First-principles data

r²SCAN predicts that YRhSn (Pnma) has a unit-cell volume of 253.9 Å³ and a number of atoms in the cell of 12.
MACE-MPA-0 (machine-learned potential) gives MnCo₃ (P-6m2) a unit cell volume of 42.86 Å³ and a number of atoms in the cell of 4.
r²SCAN+rVV10 predicts that Li₃SiTe₃ (P-3) has a conventional cell volume of 375.5 Å³ and a number of atoms in the cell of 14.
r²SCAN predicts that CsOs₁₆Si₁₄Sb₂ (I4/mmm) has a unit cell volume of 996.6 Å³ and a number of atoms in the cell of 66.
r²SCAN predicts that Sc₂Mg₃Ni₂ (Cmmm) has a unit cell volume (14 atoms) of 267.5 Å³.
MACE-MPA-0 (machine-learned potential) gives ScRuCo₂C (P4/mmm) a unit cell volume of 59.40 Å³ and a number of atoms in the cell of 5.
PBE gives AlIn₂GaN₂As₂ (P2) a unit-cell volume (8 atoms) of 153.0 Å³ and a volume per atom of 19.13 Å³.
r²SCAN predicts that LaRuGa₃ (I4mm) has a unit cell volume (10 atoms) of 197.4 Å³.
r²SCAN gives GeNb₂O₇ (C2/c) a cell volume V of 442.4 Å³, a number of formula units Z of 4 and a volume per atom of 11.06 Å³.
PET-OMat-S (machine-learned potential) predicts that Cu3Al (I4/mmm) has a volume of the conventional unit cell of 98.87 Å³ and a number of atoms in the cell of 8.
r²SCAN gives Y₃Mg₇Pt₄ (C2/m) a volume of the unit cell of 583.2 Å³, a number of atoms in the cell of 28 and a volume per atom of 20.83 Å³.
MACE-MPA-0+D3(BJ) (machine-learned potential) gives YScCu₂O₄ (P-3m1) a cell volume of 113.1 Å³ and a number of atoms in the cell of 8.
r²SCAN predicts that V3SiN (Cmcm) has a unit cell volume of 224.8 Å³ and a number of atoms in the cell of 20.
r²SCAN+rVV10 gives GeSi₇C₈ (F-43m) a unit-cell volume of 671.4 Å³, a number of formula units Z of 4 and a volume per atom of 10.49 Å³.
r²SCAN gives SrMgCl₄ (I4₁/a) a cell volume V (Z = 4) of 626.2 Å³.
MACE-MPA-0 (machine-learned potential) gives Nb₂VCr₂₁ (C2/m) a volume of the conventional unit cell (Z = 2) of 599.4 Å³.
PBEsol gives Ag₂HCl (R-3m) a unit cell volume (hexagonal axes, Z = 3) of 174.7 Å³.
r²SCAN gives Ho2SiO4Se (Pbcm) a unit cell volume (Z = 4) of 441.3 Å³.
r²SCAN predicts that WAl6 (Cmcm) has a unit-cell volume of 468.2 Å³ and a number of formula units Z of 4.
r²SCAN predicts that Fe₃Si (Pm-3n) (remark: doubtful) has a unit cell volume (8 atoms) of 93.13 Å³.
r²SCAN+rVV10 predicts that PrPS (Pnma) has a volume of the conventional unit cell (Z = 8) of 536.2 Å³.
r²SCAN predicts that tetragonal GeO₂ has a unit cell volume of 55.80 Å³ and a number of formula units Z of 2.
PBE gives CuAl₃ (P6₃/mmc) a volume of the conventional unit cell of 128.2 Å³, a number of formula units Z of 2 and a volume per atom of 16.02 Å³.
r²SCAN gives BaHfV₂O₈ (P-3m1) a cell volume of 199.1 Å³ and a number of formula units Z of 1.